BaAg10In2 [Fmmm] by DFT (r2SCAN) → permittivity at 633 nm (ε1) -19, permittivity at 633 nm (ε2) 11
As2C2NbTa3 [P3m1] by DFT (r2SCAN) → permittivity at 633 nm (ε1) -0.53, permittivity at 633 nm (ε2) 23
IrLa2PdZn [P4/nmm] by DFT (r2SCAN) → permittivity at 633 nm (ε1) -3.9, permittivity at 633 nm (ε2) 23
GaNb2Pt [P4/mmm] by DFT (r2SCAN) → permittivity at 633 nm (ε1) -8.0, permittivity at 633 nm (ε2) 22
PrRhGe3 [I4mm] by DFT (r2SCAN) → permittivity at 633 nm (ε1) -2.1, permittivity at 633 nm (ε2) 27
NiScZn4 [Pmma] by DFT (r2SCAN) → permittivity at 633 nm (ε1) -4.8, permittivity at 633 nm (ε2) 17
Bi2Pd5Se2 [C2/m] by DFT (r2SCAN) → permittivity at 633 nm (ε1) -3.8, permittivity at 633 nm (ε2) 20
Sr3HgIn [Cmcm] by DFT (r2SCAN) → permittivity at 633 nm (ε1) -8.3, permittivity at 633 nm (ε2) 8.4
Mg3Ag2Zn4 [C2/m] by DFT (r2SCAN) → permittivity at 633 nm (ε1) -19, permittivity at 633 nm (ε2) 28
LaMgZn [P-6m2] by DFT (r2SCAN) → permittivity at 633 nm (ε1) -11, permittivity at 633 nm (ε2) 18
SnTe2Y3 [C2/c] by r2SCAN+rVV10 → permittivity at 633 nm (ε1) 7.2, permittivity at 633 nm (ε2) 9.7
Ag3Ca3P2Si [P-62m] by DFT (r2SCAN) → permittivity at 633 nm (ε1) 15, permittivity at 633 nm (ε2) 3.4
Pd3Pt2V [Cmmm] by DFT (r2SCAN) → permittivity at 633 nm (ε1) -10, permittivity at 633 nm (ε2) 35
MgNb3Ru4 [I4/mmm] by DFT (r2SCAN) → permittivity at 633 nm (ε1) 20, permittivity at 633 nm (ε2) 35
Ag3Sr5 [I4/mcm] by DFT (r2SCAN) → permittivity at 633 nm (ε1) -9.4, permittivity at 633 nm (ε2) 7.8
Ag2Bi2CaSr [P-3m1] by r2SCAN+rVV10 → permittivity at 633 nm (ε1) 25, permittivity at 633 nm (ε2) 17
TiPd6Pt [P4/mmm] by DFT (r2SCAN) → permittivity at 633 nm (ε1) -14, permittivity at 633 nm (ε2) 34
Ag3AlIn4La2 [P-4m2] by DFT (r2SCAN) → permittivity at 633 nm (ε1) -2.7, permittivity at 633 nm (ε2) 17
IrLa5S4 [I4/mmm] by r2SCAN+rVV10 → permittivity at 633 nm (ε1) 0.25, permittivity at 633 nm (ε2) 4.8
Ga3PdSr2 [Pmm2] by DFT (r2SCAN) → permittivity at 633 nm (ε1) -5.8, permittivity at 633 nm (ε2) 14
NiPt5Sc6 [Cmmm] by DFT (r2SCAN) → permittivity at 633 nm (ε1) -5.9, permittivity at 633 nm (ε2) 7.9
AuCuSe4 [P2/c] by DFT (r2SCAN) → permittivity at 633 nm (ε1) 5.7, permittivity at 633 nm (ε2) 13
YBiTe [P4/nmm] by r2SCAN+rVV10 → permittivity at 633 nm (ε1) 4.7, permittivity at 633 nm (ε2) 5.7
CaYZnAl [P4mm] by DFT (r2SCAN) → permittivity at 633 nm (ε1) 2.5, permittivity at 633 nm (ε2) 20